According to EAM (force field), WNi₃ (Pm-3m) has a unit cell volume (4 atoms) of 46.75 Å³.